CuNTi2 in Cmcm, neutral missing nitrogen atom
functional: r2SCAN with the RPA's correction
RPA-corrected nitrogen vacancy formation energy: 4.05 eV